DFT results

## RaGeAs2 (P21/c, no. 14)
HSE06+D3 results
E_f: -0.6 eV/atom

## In2ZnSe2S2 (C2, no. 5)
r²SCAN+rVV10 results
highest phonon frequency ω_max: 333 1/cm
highest zone-centre LO frequency: 333 1/cm
mean vibrational frequency: 171 1/cm
Debye temperature ΘD based on the mean phonon frequency ⟨ω⟩: 328 K
largest phonon DOS gap: 34 1/cm
ZPVE: 31.8 meV per atom

## BiRhZr (F-43m, no. 216)
DFT-r2SCAN results
maximum longitudinal piezoelectric stress coefficient: 0.67 C/m2
maximum d33 over all directions: 6.0 pC/N
maximum shear piezoelectric coefficient d: 10.5 pC/N
hydrostatic piezoelectric strain coefficient (magnitude): 0.0 pC/N
maximum longitudinal piezoelectric voltage coefficient g33*: 27.5 mV m/N
square of the maximum thickness-mode electromechanical coupling factor: 1.0 %

## ZrCu (Pnma)
DFT-r2SCAN results
density of states at the Fermi energy: 0.60 per eV per atom

## Sn3SrSe4 (Pm, no. 6)
DFT-HSE06 results
computed band gap: 0.9 eV

## CaWO4(001) (scheelite type) covered by Cu(111)
r²SCAN+rVV10 with HSE06 band edges results
n-type Schottky barrier height: 1.26 eV

## Fr2AsOF5 (I4mm, no. 107), pressurized to 1.5 GPa
r²SCAN+D3(BJ) results
electron effective mass m*: 0.68 mₑ

## Y3Ir7Ga2 (R-3m)
DFT-r2SCAN results
worst-axis ρ0λ: 29.0 ×10⁻¹⁶ Ω m²

## Zr3BeB5 (P-62m), (10-10) surface
DFT-r2SCAN results
γ_surf: 3.4 J m⁻²

## CaZrCu2 (P4/mmm), on the lattice of CaZrIr2
LDA (VWN) results
average DOS within approximately ±0.2 eV of the Fermi level: 0.877 states/eV per atom

## TiTa4 (R-3m)
DFT-r2SCAN results
E_f: 0.0 eV/atom

## WLa6O12 (R-3, no. 148)
r²SCAN+rVV10 results
maximum M2 (longitudinal acoustic mode): 1.92 10⁻¹⁵ s³/kg
maximum Brillouin figure of merit n⁷p²/(ρv): 79.7 10⁻⁹ m² s/kg
pressure coefficient of the mean refractive index: 2.24 10⁻³ per GPa
largest stress-optical coefficient: 7.02 per TPa